Computed values

a fit to the RPA's screening (on r2SCAN's bands) run on chalcopyrite CuBSe2 (space group I-42d) finished: range-separation parameter = 1.32 Å⁻¹